DFT results

Mg8Ag2Ga (Immm) by r²SCAN => resistivity–mean free path product along the worst axis 17.1 ×10⁻¹⁶ Ω m²
NiCuGa2 (Pnma) by r²SCAN => resistivity–mean free path product along the worst axis 19.6 ×10⁻¹⁶ Ω m²
Ho2RuB6 (Pbam) by r²SCAN => resistivity–mean free path product along the worst axis 110 ×10⁻¹⁶ Ω m²
Mg2InSb2 (P-3m1) by r2SCAN+rVV10 => resistivity–mean free path product along the worst axis 29.5 ×10⁻¹⁶ Ω m²
V2FeRu3 (P4/mmm) by r²SCAN => resistivity–mean free path product along the worst axis 18.2 ×10⁻¹⁶ Ω m², spin polarization of the current -21 %
LaRh2As2 (P4/nmm) by r²SCAN => resistivity–mean free path product along the worst axis 49.1 ×10⁻¹⁶ Ω m²
Pd2Cu3Ga8 (Cmmm) by r²SCAN => resistivity–mean free path product along the worst axis 13.9 ×10⁻¹⁶ Ω m²
Ca2Ag4GaAl3 (P-4m2) by r²SCAN => resistivity–mean free path product along the worst axis 21.9 ×10⁻¹⁶ Ω m²
BaRhAs2 (Cmcm) by r²SCAN => resistivity–mean free path product along the worst axis 31.7 ×10⁻¹⁶ Ω m²
La2Au3Al4Si (P-4m2) by r²SCAN => resistivity–mean free path product along the worst axis 34.0 ×10⁻¹⁶ Ω m²
CuPS3 (C2/m) by r2SCAN+rVV10 => resistivity–mean free path product along the worst axis 124 ×10⁻¹⁶ Ω m², spin polarization of the current -54 %
Pd8ZnBi2 (C2/m) by r²SCAN => resistivity–mean free path product along the worst axis 19.5 ×10⁻¹⁶ Ω m²
SmRh6Ge4 (P-6m2) by r²SCAN => resistivity–mean free path product along the worst axis 25.5 ×10⁻¹⁶ Ω m²
CaRu2AsP (I4mm) by r²SCAN => resistivity–mean free path product along the worst axis 23.5 ×10⁻¹⁶ Ω m²
SrAg2Au4 (I4/mmm) by r²SCAN => resistivity–mean free path product along the worst axis 15.9 ×10⁻¹⁶ Ω m²
BaLa2Ni4Ga2 (C2/m) by r²SCAN => resistivity–mean free path product along the worst axis 30.2 ×10⁻¹⁶ Ω m²
Cu2O3 (Cmmm) by r²SCAN => resistivity–mean free path product along the worst axis 111 ×10⁻¹⁶ Ω m², spin polarization of the current 27 %
FePt6Cu5 (Immm) by r²SCAN => resistivity–mean free path product along the worst axis 11.8 ×10⁻¹⁶ Ω m², spin polarization of the current 39 %
NiRhGa2 (P4/mmm) by r²SCAN => resistivity–mean free path product along the worst axis 14.7 ×10⁻¹⁶ Ω m²
La3CoO7 (Cmcm) by r2SCAN+U => resistivity–mean free path product along the worst axis 189 ×10⁻¹⁶ Ω m², spin polarization of the current 36 %
Sr2Pt4ZnSb3 (P-4m2) by r²SCAN => resistivity–mean free path product along the worst axis 32.3 ×10⁻¹⁶ Ω m²
Cu4AuGa (Pmmn) by r²SCAN => resistivity–mean free path product along the worst axis 9.43 ×10⁻¹⁶ Ω m²
Nb5W3 (P4/mmm) by r²SCAN => resistivity–mean free path product along the worst axis 10.8 ×10⁻¹⁶ Ω m²
La5Pt2In (I4/mcm) by r²SCAN => resistivity–mean free path product along the worst axis 29.0 ×10⁻¹⁶ Ω m², spin polarization of the current -5 %
Mg2Pd8Ga (C2/m) by r²SCAN => resistivity–mean free path product along the worst axis 27.2 ×10⁻¹⁶ Ω m²
WMnIr6 (P4/mmm) by r²SCAN => resistivity–mean free path product along the worst axis 12.3 ×10⁻¹⁶ Ω m², spin polarization of the current 9 %
AgIn6Sn2 (C2/m) by r²SCAN => resistivity–mean free path product along the worst axis 17.5 ×10⁻¹⁶ Ω m²
PdNb3S6 (R-3) by r²SCAN => resistivity–mean free path product along the worst axis 31.1 ×10⁻¹⁶ Ω m², spin polarization of the current 0.0 %
Pt3IrS8 (R-3m) by r2SCAN+rVV10 => resistivity–mean free path product along the worst axis 54.1 ×10⁻¹⁶ Ω m²
Tl2CuS6 (C2/c) by r2SCAN+rVV10 => resistivity–mean free path product along the worst axis 192 ×10⁻¹⁶ Ω m²
Ta3C (Pmmn) by r²SCAN => resistivity–mean free path product along the worst axis 31.3 ×10⁻¹⁶ Ω m²
CoRh9Ir2 (P4/mmm) by r²SCAN => resistivity–mean free path product along the worst axis 13.6 ×10⁻¹⁶ Ω m²